Q: What does r²SCAN give for Mg3BeS4 (space group P-43m)?
A: The total spin moment per formula unit is 0.00 μB.

Q: What does r2SCAN+rVV10 give for Dy6PtCl10 (space group P-1) (remark: 4f moments left out)?
A: The total spin moment per formula unit is 0.00 μB.

Q: What does r²SCAN give for YRh2 (space group Fd-3m)?
A: The total spin moment per formula unit is 0.00 μB.

Q: What does r²SCAN give for La36CrMo5O72 (space group P-1)?
A: The total spin moment per formula unit is 0.00 μB.